{"formula": "HoIr2Sn2", "sg": "I4/mmm", "xc": "PBEsol", "volume of the conventional unit cell [Å³]": 209.0, "number of atoms in the cell": 10}
{"formula": "SiC", "sg": "P-6m2", "xc": "PBEsol", "unit-cell volume [Å³]": 43.55, "number of atoms in the cell": 4}
{"formula": "HfPtS4", "sg": "P2/m", "xc": "SevenNet-0+D3(BJ) (machine-learned potential)", "unit-cell volume (Z = 1) [Å³]": 112.9, "volume per atom [Å³]": 18.82}
{"formula": "Cd3BeTe4", "sg": "I-42m", "xc": "r2SCAN+rVV10", "volume of the unit cell [Å³]": 496.5, "number of atoms in the cell": 16}
{"formula": "C30H10F6N2O4S2", "sg": "P21/c", "xc": "r2SCAN+D3(BJ)", "unit cell volume (108 atoms) [Å³]": 1172}
{"formula": "CsAgPuSe3", "sg": "Cmcm", "xc": "r2SCAN+rVV10", "unit cell volume (24 atoms) [Å³]": 716.9, "volume per atom [Å³]": 29.87}
{"formula": "BeSO4", "sg": "I-4", "xc": "r²SCAN", "cell volume V (12 atoms) [Å³]": 139.6}
{"formula": "CuAuC8N6", "sg": "Cm", "xc": "HSE06+D3", "unit-cell volume [Å³]": 491.5, "number of atoms in the cell": 32, "volume per atom [Å³]": 15.36}
{"formula": "ZrO2(NO2)", "sg": "Pmmn", "xc": "r2SCAN+rVV10", "unit cell volume [Å³]": 168.0, "number of formula units Z": 2}
{"formula": "Sr3Zn2P4", "sg": "C2/m", "xc": "PBEsol", "volume of the conventional unit cell (Z = 2) [Å³]": 399.0, "volume per atom [Å³]": 22.17}
{"formula": "ScSbTe3", "sg": "R3m", "xc": "r2SCAN+D4", "unit cell volume (hexagonal axes, 15 atoms) [Å³]": 470.9}
{"formula": "ZrSnS2Se2", "sg": "Pm", "xc": "PBE+D3(BJ)", "unit cell volume (6 atoms) [Å³]": 144.2}
{"formula": "CsRbPb2I6", "sg": "Fm-3m", "xc": "HSEsol", "cell volume V [Å³]": 1958, "number of formula units Z": 4}
{"formula": "HfN", "sg": "P63/mmc", "xc": "WC", "cell volume [Å³]": 45.69, "number of formula units Z": 2}
{"formula": "ZrSn3O8", "sg": "Cm", "xc": "rigid-ion Morse (force field)", "volume of the unit cell [Å³]": 342.1, "number of atoms in the cell": 24}
{"formula": "GeSiO4", "sg": "I-4", "xc": "PET-MAD-S 1.6 (machine-learned potential)", "unit cell volume [Å³]": 183.9, "number of atoms in the cell": 12, "volume per atom [Å³]": 15.33}